formula & symmetry & functional & result \\
\hline
Ti4IrCu3 & P4/mmm & DFT-PBEsol & unit-cell volume 113.0 Å³; number of atoms in the cell 8 \\
α-LiAlO2 & R-3m & PET-OMAD-S (machine-learned potential) & unit-cell volume (hexagonal axes, Z = 3) 96.46 Å³ \\
CdZnS2 & R-3m & DFT-PBE & unit-cell volume (hexagonal axes) 223.9 Å³; number of formula units Z 3 \\
In2Ga3AlP6 & P3m1 & SevenNet-l3i5 (machine-learned potential) & unit-cell volume 271.0 Å³; number of formula units Z 1; volume per atom 22.59 Å³ \\
Y2RuCo3 & R-3m & N12 & unit-cell volume (hexagonal axes) 275.4 Å³; number of formula units Z 3 \\
SrRu2Ge2 & I4/mmm & DFT-PBEsol & unit-cell volume 187.7 Å³; number of formula units Z 2 \\
WMoRu2 & P4/mmm & SCAN & unit-cell volume 57.28 Å³; number of formula units Z 1 \\
Re3Te2S2Cl & P-1 & r²SCAN+rVV10 & unit-cell volume (16 atoms) 385.9 Å³ \\
hexagonal La2O3 & P-3m1 & DFT-PBE & unit-cell volume (Z = 1) 83.39 Å³ \\
MgCdS2 & P4/mmm & DFT-r2SCAN & unit-cell volume (4 atoms) 76.58 Å³ \\
Zr2MoPd & Fm-3m & r²SCAN+rVV10 & unit-cell volume 290.4 Å³; number of atoms in the cell 16; volume per atom 18.15 Å³ \\
AlPO4 & I-4 & DFT-PBEsol & unit-cell volume (Z = 2) 189.2 Å³ \\
rhombohedral BiFeO3 & - & HSE06+D3 & unit-cell volume (hexagonal axes) 363.9 Å³; number of atoms in the cell 30 \\
Cu3BiSe4 & P-43m & DFT-PBEsol & unit-cell volume 183.6 Å³; number of formula units Z 1; volume per atom 22.95 Å³ \\
VTa5Pt2 & P-4m2 & MACE-MPA-0 (machine-learned potential) & unit-cell volume 134.1 Å³; number of atoms in the cell 8 \\
TeSe2 & P-3m1 & rev-vdW-DF2 & unit-cell volume 81.03 Å³; number of atoms in the cell 3; volume per atom 27.01 Å³ \\